First-principles data

HSE06 hybrid DFT run on PbRuF6 (space group P-1) finished: calculated smallest direct band-gap energy Eg,dir = 2.30 eV
DFT (PBEsol) run on HNiOF (space group R3m), spins parallel finished: lattice constant a = 3.050 Å, c-axis length = 13.91 Å, crystal density = 4.210 g/cc, avg. NN distance rNN = 1.392 Å
r2SCAN meta-GGA run on Mg16Hf7TcO32 (space group C2/m) finished: shear elastic modulus = 64 GPa, modulus of elasticity = 167 GPa
r2SCAN meta-GGA run on Li2BaZn2Si2 (space group R-3m) finished: Vzz(Li) = -0.02 ×10²¹ V/m², Vzz(Ba) = -6.09 ×10²¹ V/m², Ba-site field-gradient asymmetry parameter = 0.00, absolute value of eQV_zz/h at the barium nucleus = 34.7 MHz, highest-frequency Ba NQR line = 17.4 MHz, Vzz(Zn) = 10.1 ×10²¹ V/m²
r2SCAN+rVV10 with HSE06 band edges run on monoclinic zinc tungstate (010) with an orthorhombic germanium selenide (100) overlayer finished: valence-band edge of GeSe above that of ZnWO4 = 3.10 eV, conduction-band edge of GeSe above that of ZnWO4 = 0.09 eV
r2SCAN meta-GGA run on Cu2HgSnTeS3 (space group Cm) finished: 11 component of the elastic stiffness tensor in Voigt notation = 104 GPa, 12 component of the elastic stiffness tensor in Voigt notation = 33.3 GPa, 13 component of the elastic stiffness tensor in Voigt notation = 53.8 GPa, 22 component of the elastic stiffness tensor in Voigt notation = 97.7 GPa, 23 component of the elastic stiffness tensor in Voigt notation = 55.1 GPa, 33 component of the elastic stiffness tensor in Voigt notation = 83.8 GPa
r2SCAN meta-GGA run on BaHfSi3O9 (space group P-6c2) finished: largest component of the Pockels tensor = 1.36 pm/V, maximum n³r = 6.42 pm/V, largest n³r divided by the dielectric constant along the field = 0.75 pm/V
r2SCAN meta-GGA run on NdPd2Si2 (space group I4/mmm), (101) surface, ending in Nd over Pd finished: electron work function = 2.2 eV
r2SCAN+U run on K2FeNpO6 (space group Fm-3m) finished: net magnetization = 0.0 μB/atom
r2SCAN+rVV10 run on Ba2Sn3Bi4 (space group P-1) finished: σ_abs/V for a small spherical nanoparticle in water at λ = 400–700 nm = 17 μm²/μm³, σ_abs/V for a small spherical nanoparticle in water at λ = 700–1350 nm = 6.4 μm²/μm³
MS2 run on CuGePSe (space group R3m) finished: DOS near EF (about ±0.2 eV) = 0.129 states/eV per atom
r2SCAN+SOC run on VCu2Al (space group Fm-3m) finished: DOS near EF (about ±0.2 eV) = 0.795 states/eV per atom, largest on-site spin moment = 1.676 μ_B, maximum on-site orbital magnetic moment (absolute value) = 0.030 μ_B
r2SCAN+U run on NiTcSb2O6 (space group C2/c) (remark: the magnetic order is undecided) finished: largest local moment = 1.71 μ_B, net magnetization = 0.00 T, energy gain of the FM state over the most stable alternative spin configuration = -25 meV per magnetic atom
r2SCAN meta-GGA run on Sc6TcO12 (space group R-3) finished: volume = 11 Å^3/atom
r2SCAN+rVV10 shifted to the HSE06 gap run on C12H6N4O2Zn (space group Pc) finished: index of refraction at 48° to the a-axis for a wavelength of 589 nm = 1.58, 589 nm refractive index for polarization 38° off the c-axis = 2.06, b-axis refractive index at 589 nm = 2.37
r2SCAN+rVV10 run on Ba3Sr3Sb4As2 (space group P-62m) finished: Vzz(Ba) = -2.37 ×10²¹ V/m², Ba-site field-gradient asymmetry parameter = 0.81, absolute value of eQV_zz/h at the barium nucleus = 13.5 MHz, highest-frequency Ba NQR line = 7.48 MHz, Vzz(Sr) = -2.32 ×10²¹ V/m², Sr-site field-gradient asymmetry parameter = 0.12